DFT results

YMg2Ni9 [R-3m] by r2SCAN -> S_vib(50 K) 20 J/(mol K), S_vib(100 K) 94 J/(mol K), S_vib(200 K) 240 J/(mol K), S_vib(298 K) 346 J/(mol K), S_vib(600 K) 546 J/(mol K), S_vib(1000 K) 697 J/(mol K)
AgSc(CO₃)₂ [#15] by r2SCAN -> S_vib(50 K) 22 J/(mol K), S_vib(100 K) 63 J/(mol K), S_vib(200 K) 137 J/(mol K), S_vib(298 K) 195 J/(mol K), S_vib(600 K) 324 J/(mol K), S_vib(1000 K) 436 J/(mol K)
Ti₈AlC₄ [#87] by r2SCAN -> S_vib(50 K) 6 J/(mol K), S_vib(100 K) 43 J/(mol K), S_vib(200 K) 144 J/(mol K), S_vib(298 K) 234 J/(mol K), S_vib(600 K) 429 J/(mol K), S_vib(1000 K) 586 J/(mol K)
AuInS2 [P63/mmc] by r2SCAN -> S_vib(50 K) 27.2 J/(mol K), S_vib(100 K) 59.6 J/(mol K), S_vib(200 K) 109.6 J/(mol K), S_vib(298 K) 144.4 J/(mol K), S_vib(600 K) 210.8 J/(mol K), S_vib(1000 K) 261.2 J/(mol K)